Calculated properties

- defect chalcopyrite ZnGa₂S₄ [I4̄]: MACE-MPA-0 (machine-learned potential) unit-cell volume 305.6 Å³, number of formula units Z 2
- LiPtSn intermetallic [F4̄3m]: SCAN+rVV10 unit cell volume (Z = 4) 225.5 Å³, volume per atom 18.79 Å³
- RuGe (ruthenium germanide) [F4̄3m]: MACE-MPA-0 (machine-learned potential) unit cell volume 167.5 Å³, number of formula units Z 4
- garnet-type Ca₃In₂Si₃O₁₂: r2SCAN conventional cell volume (Z = 8) 1875 Å³
- InGa₃BAs₅ [R3m]: r2SCAN conventional cell volume (hexagonal axes) 661.7 Å³, number of formula units Z 3
- ScRhAu₂ intermetallic [I4/mmm]: PBEsol unit cell volume (8 atoms) 130.0 Å³
- Co2FeSn [Pmn21]: r2SCAN volume of the conventional unit cell 109.0 Å³, number of atoms in the cell 8
- In₃Ag₅ intermetallic [Amm2]: PET-OMat-S (machine-learned potential) cell volume (16 atoms) 318.2 Å³
- KH4F5 [C2221]: r2SCAN+rVV10 cell volume V 495.6 Å³, number of atoms in the cell 40
- ZrTiVN (zirconium titanium vanadium nitride) [P6̄m2]: PET-OMAD-S (machine-learned potential) unit cell volume 111.8 Å³, number of atoms in the cell 8
- C54 RuAl₂: r2SCAN volume of the unit cell 329.5 Å³, number of atoms in the cell 24, volume per atom 13.73 Å³
- CrFeB8 [C2/m]: LDA conventional cell volume (20 atoms) 141.2 Å³